1. monoclinic BeSnAsP (space group Cc): HSE06 + SOC Seebeck coefficient at zero doping and T = 900 K 14 μV K⁻¹
2. AgSn2TeS3 (space group R-3m): r²SCAN + SOC (remark: The undoped crystal's own electrons and holes change the coefficient by 10 μV/K or more up to 10¹⁹ per cm³ at 300 K, up to 10²⁰ at 600 K and up to 10²¹ at 900 K, and the second set's often at heavier doping and lower temperature too. Those values, of which some even have their sign reversed, hang on the gap, and on giving electrons and holes the same relaxation time. r2SCAN usually makes a gap too narrow. HSE06 gives these bands a gap of 0.49 eV) Seebeck coefficient at zero doping and T = 300 K 16 μV K⁻¹, Seebeck coefficient at zero doping and T = 600 K -32 μV K⁻¹, Seebeck coefficient at zero doping and T = 900 K -53 μV K⁻¹
3. cubic PbSn3Te4 (space group Pm-3m): HSE06 + SOC Seebeck coefficient at zero doping and T = 300 K -15 μV K⁻¹, Seebeck coefficient at zero doping and T = 600 K 28 μV K⁻¹, Seebeck coefficient at zero doping and T = 900 K 74 μV K⁻¹
4. monoclinic GeIr2Se5 (space group P2/m): HSE06 + SOC Seebeck coefficient at zero doping and T = 900 K -256 μV K⁻¹
5. YGaTe3 (space group Ama2): r²SCAN + SOC (remark: The undoped crystal's own electrons and holes change the coefficient by 10 μV/K or more up to 10¹⁸ per cm³ at 600 K and up to 10¹⁹ at 900 K, and the second set's often at heavier doping and lower temperature too. Those values hang on the gap, and on giving electrons and holes the same relaxation time. r2SCAN usually makes a gap too narrow. HSE06 gives these bands a gap of 0.84 eV) S_c (undoped, 300 K) -161 μV K⁻¹, S_c (undoped, 600 K) -125 μV K⁻¹, S_c (undoped, 900 K) -155 μV K⁻¹
6. hexagonal Zr2NiAs2 (space group P6_3/mmc): r²SCAN + SOC (remark: The undoped crystal's own electrons and holes change the coefficient by 10 μV/K or more up to 10²¹ per cm³ at 300 K, up to 10²¹ at 600 K and up to 10²¹ at 900 K, and the second set's often at heavier doping and lower temperature too. Those values, of which some even have their sign reversed, hang on the overlap, and on giving electrons and holes the same relaxation time. r2SCAN can close a real gap. HSE06 gives these bands no gap) Seebeck coefficient at zero doping and T = 300 K -16 μV K⁻¹, Seebeck coefficient at zero doping and T = 600 K -31 μV K⁻¹, Seebeck coefficient at zero doping and T = 900 K -37 μV K⁻¹
7. hexagonal DyMgIn (space group P-62m): hybrid DFT (HSE06) thermoelectric power of the undoped crystal parallel to the a axis at 300 K -3 μV K⁻¹, thermoelectric power of the undoped crystal parallel to the a axis at 600 K -7 μV K⁻¹, thermoelectric power of the undoped crystal parallel to the a axis at 900 K -13 μV K⁻¹, S_c (undoped, 300 K) -16 μV K⁻¹, S_c (undoped, 600 K) -31 μV K⁻¹, S_c (undoped, 900 K) -37 μV K⁻¹
8. triclinic Ge7Si25 (space group P1): r²SCAN + SOC (remark: The undoped crystal's own electrons and holes change the coefficient by 10 μV/K or more up to 10¹⁹ per cm³ at 900 K, and the second set's often at heavier doping and lower temperature too. Those values hang on the gap, and on giving electrons and holes the same relaxation time. r2SCAN usually makes a gap too narrow. HSE06 gives these bands a gap of 1.04 eV) intrinsic thermopower along the most conductive direction at 600 K -71 μV K⁻¹, intrinsic thermopower along the most conductive direction at 900 K -16 μV K⁻¹, thermopower S at 600 K (undoped, direction of second-highest electrical conductivity) -63 μV K⁻¹, thermopower S at 900 K (undoped, direction of second-highest electrical conductivity) -11 μV K⁻¹, undoped Seebeck coefficient along the third-best conducting direction at 600 K -14 μV K⁻¹, undoped Seebeck coefficient along the third-best conducting direction at 900 K 4 μV K⁻¹
9. pyrite-type silicon diphosphide (space group Pa-3): r²SCAN + SOC (remark: The undoped crystal's own electrons and holes change the coefficient by 10 μV/K or more up to 10²¹ per cm³ at 300 K, up to 10²¹ at 600 K and up to 10²¹ at 900 K, and the second set's often at heavier doping and lower temperature too. Those values hang on the overlap, and on giving electrons and holes the same relaxation time. r2SCAN can close a real gap. HSE06 gives these bands no gap) Seebeck coefficient at zero doping and T = 300 K 8 μV K⁻¹, Seebeck coefficient at zero doping and T = 600 K 13 μV K⁻¹, Seebeck coefficient at zero doping and T = 900 K 14 μV K⁻¹
10. orthorhombic HgCd2Se2S (space group Cmc2_1): HSE06 + SOC thermoelectric power of the undoped crystal parallel to the a axis at 600 K -746 μV K⁻¹, thermoelectric power of the undoped crystal parallel to the a axis at 900 K -490 μV K⁻¹, b-axis Seebeck coefficient α_b (undoped, T = 600 K) -733 μV K⁻¹, b-axis Seebeck coefficient α_b (undoped, T = 900 K) -485 μV K⁻¹, S_c (undoped, 600 K) -784 μV K⁻¹, S_c (undoped, 900 K) -516 μV K⁻¹
11. orthorhombic SrSnS3 (space group Pnma): r²SCAN + SOC (remark: The undoped crystal's own electrons and holes change the coefficient by 10 μV/K or more up to 10¹⁸ per cm³ at 900 K, and the second set's often at heavier doping and lower temperature too. Those values hang on the gap, and on giving electrons and holes the same relaxation time. r2SCAN usually makes a gap too narrow. HSE06 gives these bands a gap of 1.61 eV) Seebeck coefficient at zero doping and T = 600 K -201 μV K⁻¹, Seebeck coefficient at zero doping and T = 900 K -152 μV K⁻¹
12. orthorhombic NbRuP (space group Pnma): HSE06 + SOC thermoelectric power of the undoped crystal parallel to the a axis at 300 K -16 μV K⁻¹, thermoelectric power of the undoped crystal parallel to the a axis at 600 K -25 μV K⁻¹, thermoelectric power of the undoped crystal parallel to the a axis at 900 K -26 μV K⁻¹, b-axis Seebeck coefficient α_b (undoped, T = 300 K) 0 μV K⁻¹, b-axis Seebeck coefficient α_b (undoped, T = 600 K) -1 μV K⁻¹, b-axis Seebeck coefficient α_b (undoped, T = 900 K) -2 μV K⁻¹
13. monoclinic Au2TeS (space group Cm): r²SCAN + SOC (remark: The undoped crystal's own electrons and holes change the coefficient by 10 μV/K or more up to 10²⁰ per cm³ at 300 K, up to 10²¹ at 600 K and up to 10²¹ at 900 K, and the second set's often at heavier doping and lower temperature too. Those values, of which some even have their sign reversed, hang on the overlap, and on giving electrons and holes the same relaxation time. r2SCAN can close a real gap. HSE06 gives these bands no gap) Seebeck coefficient at zero doping and T = 300 K -5 μV K⁻¹, Seebeck coefficient at zero doping and T = 600 K -12 μV K⁻¹, Seebeck coefficient at zero doping and T = 900 K -18 μV K⁻¹
14. orthorhombic CuInHfS4 (space group Imma): r²SCAN + SOC (remark: The undoped crystal's own electrons and holes change the coefficient by 10 μV/K or more up to 10¹⁸ per cm³ at 600 K and up to 10¹⁹ at 900 K, and the second set's often at heavier doping and lower temperature too. Those values, of which some even have their sign reversed, hang on the gap, and on giving electrons and holes the same relaxation time. r2SCAN usually makes a gap too narrow. HSE06 gives these bands a gap of 1.29 eV) thermoelectric power of the undoped crystal parallel to the a axis at 300 K -238 μV K⁻¹, thermoelectric power of the undoped crystal parallel to the a axis at 600 K -171 μV K⁻¹, thermoelectric power of the undoped crystal parallel to the a axis at 900 K -155 μV K⁻¹, b-axis Seebeck coefficient α_b (undoped, T = 300 K) -669 μV K⁻¹, b-axis Seebeck coefficient α_b (undoped, T = 600 K) -297 μV K⁻¹, b-axis Seebeck coefficient α_b (undoped, T = 900 K) -208 μV K⁻¹
15. B-V2O5 (space group C2/c): r²SCAN + SOC intrinsic thermopower along the most conductive direction at 900 K -650 μV K⁻¹, thermopower S at 900 K (undoped, direction of second-highest electrical conductivity) 124 μV K⁻¹, undoped Seebeck coefficient along the third-best conducting direction at 900 K 318 μV K⁻¹
16. orthorhombic NaTa3N5 (space group Cmcm): r²SCAN + SOC (remark: The undoped crystal's own electrons and holes change the coefficient by 10 μV/K or more up to 10²¹ per cm³ at 300 K, up to 10²¹ at 600 K and up to 10²¹ at 900 K, and the second set's often at heavier doping and lower temperature too. Those values hang on the overlap, and on giving electrons and holes the same relaxation time. r2SCAN can close a real gap. HSE06 gives these bands no gap) thermoelectric power of the undoped crystal parallel to the a axis at 300 K 15 μV K⁻¹, thermoelectric power of the undoped crystal parallel to the a axis at 600 K 27 μV K⁻¹, thermoelectric power of the undoped crystal parallel to the a axis at 900 K 32 μV K⁻¹, b-axis Seebeck coefficient α_b (undoped, T = 300 K) -2 μV K⁻¹, b-axis Seebeck coefficient α_b (undoped, T = 600 K) -3 μV K⁻¹, b-axis Seebeck coefficient α_b (undoped, T = 900 K) -5 μV K⁻¹
17. CdZn7Se8 (space group F-43m): r²SCAN + SOC Seebeck coefficient at zero doping and T = 900 K -619 μV K⁻¹
18. monoclinic Rb2Hg2PdBr8 (space group C2/m): r²SCAN + SOC (remark: The undoped crystal's own electrons and holes change the coefficient by 10 μV/K or more up to 10¹⁸ per cm³ at 900 K, and the second set's often at heavier doping and lower temperature too. Those values hang on the gap, and on giving electrons and holes the same relaxation time. r2SCAN usually makes a gap too narrow; The holes are so heavy that they may hop rather than move in bands, which the calculation assumes) intrinsic thermopower along the most conductive direction at 900 K -936 μV K⁻¹, thermopower S at 900 K (undoped, direction of second-highest electrical conductivity) -666 μV K⁻¹, undoped Seebeck coefficient along the third-best conducting direction at 900 K 760 μV K⁻¹
19. tetragonal tin(II) oxide: HSE06 + SOC Seebeck coefficient at zero doping and T = 300 K -331 μV K⁻¹, Seebeck coefficient at zero doping and T = 600 K -184 μV K⁻¹, Seebeck coefficient at zero doping and T = 900 K -138 μV K⁻¹
20. orthorhombic Ca3LaP2N (space group Immm): r²SCAN + SOC (remark: The undoped crystal's own electrons and holes change the coefficient by 10 μV/K or more up to 10¹⁸ per cm³ at 900 K, and the second set's often at heavier doping and lower temperature too. Those values hang on the gap, and on giving electrons and holes the same relaxation time. r2SCAN usually makes a gap too narrow. HSE06 gives these bands a gap of 1.41 eV) thermoelectric power of the undoped crystal parallel to the a axis at 600 K -772 μV K⁻¹, thermoelectric power of the undoped crystal parallel to the a axis at 900 K -576 μV K⁻¹, b-axis Seebeck coefficient α_b (undoped, T = 600 K) 655 μV K⁻¹, b-axis Seebeck coefficient α_b (undoped, T = 900 K) 503 μV K⁻¹, S_c (undoped, 600 K) -866 μV K⁻¹, S_c (undoped, 900 K) -626 μV K⁻¹
21. monoclinic BaSrBi2O6 (space group P2_1): r²SCAN + SOC (remark: The undoped crystal's own electrons and holes change the coefficient by 10 μV/K or more up to 10¹⁸ per cm³ at 600 K and up to 10¹⁹ at 900 K, and the second set's often at heavier doping and lower temperature too. Those values, of which some even have their sign reversed, hang on the gap, and on giving electrons and holes the same relaxation time. r2SCAN usually makes a gap too narrow. HSE06 gives these bands a gap of 1.00 eV) intrinsic thermopower along the most conductive direction at 600 K -222 μV K⁻¹, intrinsic thermopower along the most conductive direction at 900 K -179 μV K⁻¹, thermopower S at 600 K (undoped, direction of second-highest electrical conductivity) -15 μV K⁻¹, thermopower S at 900 K (undoped, direction of second-highest electrical conductivity) -33 μV K⁻¹, undoped Seebeck coefficient along the third-best conducting direction at 600 K -382 μV K⁻¹, undoped Seebeck coefficient along the third-best conducting direction at 900 K -244 μV K⁻¹
22. BaSrAs2 (space group P-62m): r²SCAN + SOC (remark: The undoped crystal's own electrons and holes change the coefficient by 10 μV/K or more up to 10¹⁸ per cm³ at 600 K and up to 10¹⁹ at 900 K, and the second set's often at heavier doping and lower temperature too. Those values, of which some even have their sign reversed, hang on the gap, and on giving electrons and holes the same relaxation time. r2SCAN usually makes a gap too narrow. HSE06 gives these bands a gap of 0.82 eV) Seebeck coefficient at zero doping and T = 300 K -412 μV K⁻¹, Seebeck coefficient at zero doping and T = 600 K -304 μV K⁻¹, Seebeck coefficient at zero doping and T = 900 K -292 μV K⁻¹
23. monoclinic SrCuInS3 (space group P2_1/m): r²SCAN + SOC (remark: The undoped crystal's own electrons and holes change the coefficient by 10 μV/K or more up to 10¹⁸ per cm³ at 900 K, and the second set's often at heavier doping and lower temperature too. Those values hang on the gap, and on giving electrons and holes the same relaxation time. r2SCAN usually makes a gap too narrow. HSE06 gives these bands a gap of 1.67 eV) intrinsic thermopower along the most conductive direction at 600 K -103 μV K⁻¹, intrinsic thermopower along the most conductive direction at 900 K -23 μV K⁻¹, thermopower S at 600 K (undoped, direction of second-highest electrical conductivity) -893 μV K⁻¹, thermopower S at 900 K (undoped, direction of second-highest electrical conductivity) -657 μV K⁻¹, undoped Seebeck coefficient along the third-best conducting direction at 600 K -867 μV K⁻¹, undoped Seebeck coefficient along the third-best conducting direction at 900 K -655 μV K⁻¹
24. orthorhombic BaSrMgSb2 (space group Cmc2_1): HSE06 + SOC thermoelectric power of the undoped crystal parallel to the a axis at 600 K -530 μV K⁻¹, thermoelectric power of the undoped crystal parallel to the a axis at 900 K -383 μV K⁻¹, b-axis Seebeck coefficient α_b (undoped, T = 900 K) -63 μV K⁻¹, S_c (undoped, 600 K) 374 μV K⁻¹, S_c (undoped, 900 K) 236 μV K⁻¹